Calculated properties

DFT (r2SCAN) predicts that F6 Ge1 Ra1 (R-3, no. 148) has a V/N of 14 A^3/atom.

r²SCAN+rVV10 gives α-CsSO2F a splitting between the lowest and next conduction bands at the conduction band minimum of 0.23 eV, a closest approach in energy of the top valence band to the next lower band around the VBM of 0.00 eV, a hole effective mass in the lightest direction of 6.64 m_0, a highest hole effective mass in any crystal direction of 10.18 m_0, a depth of the highest opposite-spin valence state below the valence band maximum of 0.00 eV and a splitting between the top two valence bands at the VBM of 0.34 eV.

MACE-MPA-0 (machine-learned potential) gives WTi2MoC4 (R3m) a lowest zone-center optical phonon frequency (negative if imaginary) of -25.33 cm^-1.

hybrid DFT (HSE06) gives Co1 In16 O48 Si15 (P312, no. 149) a theoretical density of 4.80 g/cm3 and a signed distance to the hull of all other phases (positive above) of 102 meV/atom.

DFT (r2SCAN) gives Mg2MnRuAs2 (Ibam) an EFG tensor eigenvalue Vzz for As of -9.32 ×10²¹ V/m², an asymmetry parameter η of the As EFG tensor of 0.62, an absolute value of the nuclear quadrupole coupling constant of arsenic of 70.1 MHz and a highest pure quadrupole resonance frequency of arsenic of 37.2 MHz.

DFT (r2SCAN) predicts that Na2CdHfO4 (P2/m) has an EFG tensor eigenvalue Vzz for Cd of 11.6 ×10²¹ V/m², an asymmetry parameter η of the Cd EFG tensor of 0.18, an EFG tensor eigenvalue Vzz for Hf of 20.3 ×10²¹ V/m², an asymmetry parameter η of the Hf EFG tensor of 0.69, an absolute value of the nuclear quadrupole coupling constant of hafnium of 1654 MHz and a highest pure quadrupole resonance frequency of hafnium of 337 MHz.

r²SCAN+U gives K1 O9 U3 (Cmmm, no. 65) an electron effective mass along the a axis of 16 m_0 and an electron mass parallel to the c-axis of 24 m_0.

r²SCAN+U predicts that Mg1 O8 Sc2 V2 (C2, no. 5) has a valence-band hole effective mass at an angle of 8° to a of 3.0 m_0 and a hole mass 8° off the ab-plane normal of 6.5 m_0.

r²SCAN with spin–orbit coupling gives hole carriers in Na1 Se2 Sm1 (R-3m, no. 166) a thermopower at 300 K for a doping level of 1e+18 cm⁻³ of 518 μV/K, a thermopower at 300 K for a doping level of 1e+19 cm⁻³ of 328 μV/K, a thermopower at 300 K for a doping level of 1e+20 cm⁻³ of 173 μV/K and a thermopower at 300 K for a doping level of 1e+21 cm⁻³ of 49 μV/K.

r²SCAN+rVV10 predicts that F12 Ir1 Sb1 Xe1 (Cc, no. 9) has a site-averaged Ir spin moment (incl. induced contributions) of 2 μ_B.

r²SCAN+rVV10 predicts that P1 S1 Sb2 Y4 (P2/m, no. 10) has a ħω_p of 3.64 eV, a vF,rms of 7.36 ×10⁵ m/s, a resistivity–mean free path product (ρλ) of 27.4 ×10⁻¹⁶ Ω m², a smallest intraband plasma frequency of 3.51 eV, an ωp,max of 3.73 eV and a product of resistivity and electron mean free path along the most favourable axis of 26.3 ×10⁻¹⁶ Ω m².

DFT (r2SCAN) gives YPd4Ge12 (Im-3) a per-atom electron population of the occupied Y(4d) states of 2.0, a normalized first moment of the occupied Y 4d projected density of states about EF of -2.58 eV, a per-atom electron population of the occupied Pd(4d) states of 9.2, a normalized first moment of the occupied Pd 4d projected density of states about EF of -3.96 eV, a per-atom electron population of the occupied Ge(4s) states of 1.5 and a normalized first moment of the occupied Ge 4s projected density of states about EF of -8.22 eV.

Boltzmann equation in r²SCAN gives wurtzite BAs (P6_3mc, no. 186) (temperature: 300) an average lattice thermal conductivity at 300 K (r2SCAN) of 1073.3 W/mK, a 300 K lattice thermal conductivity (LTC) in the lowest-κ direction from r2SCAN Boltzmann transport calculations of 883.56 W/mK, a highest-to-lowest directional ratio of lattice thermal conductivity κl at 300 K obtained by solving the BTE with r2SCAN force constants of 1.32, a mean relative phonon linewidth at 300 K (BTE, r2SCAN) of 0.03 % and a fraction of the phonon thermal conductivity carried by interband tunneling at 300 K (r2SCAN BTE) of 0.00 %. When BAs (zincblende, F-43m) is measured, the thermal conductivity is 1260 W/(m K) (single crystal, 298 K, isotopically pure 10B, highest of many spots, time-domain thermoreflectance).

DFT (r2SCAN) gives Zr3Cu4Si2 (P-62m) a vibrational contribution to the free energy at 50 K of 37 meV/atom, a vibrational contribution to the free energy at 100 K of 35 meV/atom, a vibrational contribution to the free energy at 200 K of 20 meV/atom, a vibrational contribution to the free energy at 298 K of -5 meV/atom, a vibrational contribution to the free energy at 600 K of -125 meV/atom and a vibrational contribution to the free energy at 1000 K of -342 meV/atom.

hybrid DFT (HSE06) predicts that a germanium monovacancy complexed with hydrogen in an interstitial position (V(Ge)–H(i)) in rutile GeO2 (P4_2/mnm, no. 136) (remark: v_Ge–H_i can rearrange into a lower defect; v_Ge can rearrange into a lower defect) has a binding energy of the complex for (V(Ge)-H(i))⁻² formed from V(Ge)⁻³ + H(i)⁺¹ (energy cost of separating the pair) of 3.14 eV.

DFT (r2SCAN) predicts that Ga2 In1 Pt1 (Cmcm, no. 63) has a real part ε1 of the complex permittivity for 633 nm light of -4.1 and an optical dielectric constant (imaginary part, 633 nm) of 40.

DFT (r2SCAN) gives the (211) surface of BaSiP2 (I-42d) a specific surface energy of 0.7 J/m².

DFT (r2SCAN) gives AlTaO4 (C2/m) a percent a-axis strain at 1% volumetric strain of 0.37, a percentage b-axis strain at 1% volumetric strain of 0.32 and an axial strain εc (%) at a volume strain of 1% of 0.29.

r²SCAN+rVV10 with HSE06 band edges gives TiO2(101) (P4_2/mnm) grown on hexagonal LiO(0001) an Ev(TiO2) - Ev(LiO) of -1.83 eV and an Ec(TiO2) - Ec(LiO) of -2.82 eV.

r²SCAN+rVV10 predicts that the hexagonal Ti2InN(0001)/hexagonal Ru(0001) interface has a work of separation per unit area of 5.75 J/m², a shortest distance across the interface of 2.45 angstrom and a work function difference (Ti2InN minus Ru) of -0.22 eV.

r²SCAN+D3(BJ) gives substitutional bismuth on the niobium site (Bi(Nb)) (next to 3 S and 3 Se) in Nb2 S7 Se1 Sn2 (P3m1, no. 156) (1 in 6) an a-axis lattice constant of 3.608 angstrom, a unit cell dimension c of 23.58 angstrom, a mean dopant-site bond length (CN = 6) of 2.781 angstrom and a per-atom volume change ΔV/V0 of 3.007 %.

hybrid DFT (HSE06) predicts that Cr1 Li3 S8 U3 (R-3m, no. 166) has a theoretical bandgap Eg for a single spin orientation of 3.25 eV.

DFT (r2SCAN) gives Be1 Mg1 Te4 Zn2 (R3m, no. 160) (-1.6% biaxial strain in the (10-10) plane) a ΔE vs. the undeformed cell of 4.202 meV/atom and an average in-plane stress (tensile positive) of -1.508 GPa.

DFT (r2SCAN) predicts that Ca1 Nb2 O8 Pa1 (I-4, no. 82) has a ΔHf of -3.3 eV/atom.

DFT (r2SCAN) gives Ag2 F4 Pd1 (P2_1/c, no. 14) a second-order elastic constant C11 of 57.9 GPa, a second-order elastic constant C12 of 50.2 GPa, a second-order elastic constant C13 of 59.6 GPa, a second-order elastic constant C22 of 68.0 GPa, a second-order elastic constant C23 of 58.7 GPa and a second-order elastic constant C33 of 84.5 GPa.

r²SCAN+rVV10 predicts that Pbca PdSe2(001) on F-43m VFeSb(100) has a work of separation per unit area of 1.83 J/m², a shortest distance across the interface of 2.37 angstrom and an interface dipole potential step ΔV of 0.84 eV.

DFT (r2SCAN) gives H1 O1 Se1 Y1 (P2_1/m, no. 11) a K0 of 66 GPa.

r²SCAN+rVV10 predicts that Mo2Re2S3Te5 (P3m1) (at 0.5 GPa) has an average DOS within approximately ±0.4 eV of the Fermi level of 0.348 states/eV per atom, a spin polarisation in the vicinity of the Fermi level of 25.26 % and a highest spin magnetic moment among all atomic sites of 0.763 μ_B.

DFT (r2SCAN) gives Ag1 Ni2 Zn1 (P4/mmm, no. 123) (at 6 GPa) a lowest zone-center optical phonon frequency (negative if imaginary) of 142.2 cm^-1.

DFT (r2SCAN) gives the (1-20) surface of Sc4Zr3O12 (P-1) a specific surface energy of 1.2 J/m².

r²SCAN+U predicts that F2 Mn2 O1 (P1, no. 1) has an electron effective mass in a direction tilted 13 degrees from the a axis of 0.47 m_0, an electron m* at 15° relative to [01−1] of 0.48 m_0 and an electron mass 19° off the ab-plane normal of 0.50 m_0.

DFT (r2SCAN) gives Au3 Y1 Zn2 (P6_3/mmc, no. 194) an imaginary part of the interband dielectric function at 0.5 eV of 65, an imaginary part of the interband dielectric function at 0.75 eV of 63, an imaginary part of the interband dielectric function at 1 eV of 39, an imaginary part of the interband dielectric function at 1.25 eV of 30, an imaginary part of the interband dielectric function at 1.5 eV of 25 and an imaginary part of the interband dielectric function at 2 eV of 16.